Crystal	Space group	Case	Functional	Remark	Result
half-Heusler GdPdBi	-	-	r2SCAN+rVV10	may be too low, without LO-TO splitting	maximum phonon frequency 146 1/cm
Al₅PAs₃Sb	Imm2, #44	-	PET-MAD-S 1.6+D3(BJ) (machine-learned potential)	-	lowest zone-center optical phonon frequency (negative if imaginary) 63.00 1/cm; lattice thermal conductivity at 300 K, averaged over x, y and z 34.22 W m⁻¹ K⁻¹; κ_l,avg (300 K, no isotope scattering) 34.50 W m⁻¹ K⁻¹
Ta2Al4C5	R-3m	-	r2SCAN	-	shear strain γ at the maximum of the stress–strain curve 18 %; ideal shear strength on the (001) plane along the a axis 19.08 GPa
Mg₈AgZn₂	Immm, #71	-	r2SCAN	-	interband imaginary permittivity ε″ at 3 eV 6.2; interband imaginary permittivity ε″ at 5 eV 1.1
alpha-BeCl2	Ibam	-	r2SCAN+rVV10	-	bulk modulus B 14 GPa
Sc₆Ge₂As₃Te	C2/m, #12	-	r2SCAN	-	electron occupation of the 5p subshell per tellurium atom 4.6; occupied Te 5p band center relative to the Fermi level -3.67 eV
ScVO3	Pnma	-	r2SCAN+U	-	mean on-site interatomic force constant (IFC) for Sc 214 N/m; mean on-site interatomic force constant (IFC) for V 332 N/m; mean on-site interatomic force constant (IFC) for O 202 N/m
Bi₂Se₃(0001) [R-3m] grown on CaCrO₄(100) [I4₁/amd]	-	-	r2SCAN+rVV10	-	ideal work of separation 0.279 J/m²; closest atomic contact across the interface 2.98 Å; interface dipole barrier -0.0613 eV
GeAs₂Se₄	R-3m, #166	Na incorporated on the Ge sublattice (Na(Ge))	a hydrogen-like model (on r2SCAN+rVV10's band mass)	a hydrogen-like estimate	acceptor level above the VBM 0.00 eV; distance of the deepest charge transition level from the closer band edge 0.00 eV
CuInW₂S₈	C2/c, #15	-	r2SCAN	-	average electron effective mass 0.48 m₀
Mn2TeO6	Pbcm	-	r2SCAN+U shifted to the HSE06 gap	-	calculated absorption threshold measured from the band-gap energy 0.31 eV; threshold energy for direct absorption of 10 per micrometer 2.16 eV; 589 nm absorption coefficient due to k-conserving transitions 6.7 per μm; η_max of an ideal 0.5 μm thick solar cell (direct transitions only) 18.9 %
orthorhombic TiNiSi	Pnma	-	PBEsol	-	electronic density of states near the Fermi level (within about 0.4 eV) 0.533 states/eV per atom
C₁₇H₁₆O₂	P-1, #2	-	r2SCAN+rVV10	-	average volume per atom 8.8 Å3/atom
CaCoRhP₂	I-4m2, #119	-	r2SCAN	-	average volume per atom 15.0 Å3/atom
NaGdOSe	I-4m2	-	r2SCAN	-	ΔE to next VB (same spin) 0.39 eV
ScAmSe₃	Cmcm, #63	-	HSE06	-	calculated direct gap E_g^dir 0.26 eV
wurtzite magnesium telluride	-	Te 3d core level, reference: NiTe2, in space group 164	r2SCAN	-	VBM-referenced binding energy (BE) 571.53 eV; core-level shift -1.09 eV; initial-state contribution to the binding energy shift -2.56 eV; final-state relaxation component of ΔBE 1.46 eV
GdB2 on AlN(10-10)	-	-	r2SCAN with HSE06 band edges	this method failed its lab check; 4f levels left out	n-SBH 2.89 eV; p-SBH 2.72 eV
Sn₃O₂F₂	Pnma, #62	119Sn Mössbauer spectrum	r2SCAN+rVV10	-	average isomer shift relative to CaSnO₃ or SnO₂ 3.11 mm/s
Ca₂VO₄	I4/mmm, #139	-	r2SCAN	-	electronic density of states near the Fermi level (within about 0.2 eV) 0.261 states/eV per atom; spin polarization near the Fermi level 91.88 %; maximum atom-resolved spin moment 0.962 Bohr magnetons
AuSnSe2	R-3m	-	r2SCAN	-	average Bader charge of Au 0.12 e; average Bader charge of Sn 1.02 e; average Bader charge of Se -0.57 e
Sc₆Ru₅Ge	Immm, #71	(001)-oriented surface, t_film = 20.2 Å	optB88-vdW	-	calculated band gap 0.00 eV
YRh₂Bi₂	Pmmn, #59	-	r2SCAN	-	orbital-resolved DOS at E_F for Y 4d (eV⁻¹ per Y atom) 0.29; orbital-resolved DOS at E_F for Rh 4d (eV⁻¹ per Rh atom) 0.66; orbital-resolved DOS at E_F for Bi 6s (eV⁻¹ per Bi atom) 0.048; orbital-resolved DOS at E_F for Bi 6p (eV⁻¹ per Bi atom) 0.38
scheelite-type SrZnF₄	-	O incorporated on the F sublattice (O(F)), in the growth environment that most promotes this defect	r2SCAN with HSE06 band edges	-	energy of formation for net charge +2 with the electron chemical potential at the VBM -0.87 eV; energy of formation for net charge 0 with the electron chemical potential at the VBM 1.98 eV; energy of formation for net charge -1 with the electron chemical potential at the VBM 5.50 eV
CaMg₂Au₄Ga	R-3m, #166	-	r2SCAN	-	plasma frequency ω_p 5.79 eV; √⟨v_F²⟩ 8.83 ×10⁵ m/s; product of resistivity and mean free path 13.4 ×10⁻¹⁶ Ω m²; lowest Drude plasma frequency 5.54 eV; highest plasma frequency ω_p in any direction 5.91 eV; product of resistivity and electron mean free path along the most favourable axis 13.0 ×10⁻¹⁶ Ω m²
Sr₂VS₄	Pnma, #62	-	r2SCAN	-	vanadium site moment 0.87 Bohr magnetons
MnCuZn₂	Fm-3m, #225	-	r2SCAN	-	real part of the dielectric function at 633 nm -9.5; imaginary part of the dielectric function at 633 nm 7.4
Ba2AgTe4	P-4m2	-	r2SCAN+rVV10	-	electron occupation of the 5p subshell per tellurium atom 4.8; occupied Te 5p band center relative to the Fermi level -2.01 eV
Ca₂ZnN₂	I4/mmm, #139	neutral missing N atom (v(N)), in the nitrogen-rich limit	r2SCAN	-	defect formation energy 1.97 eV
Ca₄Pt₃Ge	Pmm2, #25	-	r2SCAN	-	N(E_F) 0.47 per eV per atom
EuIn₂P₂	P6₃/mmc, #194	-	r2SCAN+rVV10	-	interband imaginary permittivity ε″ at 3 eV 13; interband imaginary permittivity ε″ at 5 eV 11
lithium hydrogen difluoride	R-3m, #166	(01-12)-oriented surface, terminated by F over LiH	r2SCAN	-	change in distance of the outermost F atoms from the slab midplane on relaxation -0.07 Å